Computed values

Formula & Symmetry & Functional & V/N [Å3/atom] \\
\hline
TlKTe2 & I4/mcm & r²SCAN+rVV10 & 34 \\